| formula | space group | case | theory | remark | result |
|---|---|---|---|---|---|
| TiSn2Se6 | C2/m | - | r2SCAN | doubtful: it includes the strain energy of another functional's geometry | formation energy from the elements -0.67 eV atom⁻¹ |
| trigonal MgZn₂N₂ | P-3m1 | Fe replacing Mg | HSE06 | - | transition level ε(+1/0) measured from the VBM 0.70 eV; transition level ε(+1/0) measured down from the CBM 0.75 eV |